| Crystal | Symmetry | Theory | Result |
|---|---|---|---|
| Cu3GeSe3S | Cm, No. 8 | DFT-r2SCAN | absorptive part of the interband relative permittivity at 3 eV 4.6; absorptive part of the interband relative permittivity at 5 eV 7.2 |
| Ag3Al5 | Amm2, No. 38 | DFT-r2SCAN | absorptive part of the interband relative permittivity at 0.5 eV 229; absorptive part of the interband relative permittivity at 0.75 eV 92; absorptive part of the interband relative permittivity at 1 eV 62; absorptive part of the interband relative permittivity at 1.25 eV 47; absorptive part of the interband relative permittivity at 1.5 eV 28; absorptive part of the interband relative permittivity at 2 eV 21 |
| Ba3AuP | P21/m, No. 11 | r2SCAN+rVV10 | absorptive part of the interband relative permittivity at 3 eV 4.4; absorptive part of the interband relative permittivity at 5 eV 5.1 |
| Pt2AuAl4 | C2/m, No. 12 | DFT-r2SCAN | absorptive part of the interband relative permittivity at 3 eV 9.0; absorptive part of the interband relative permittivity at 5 eV 7.7 |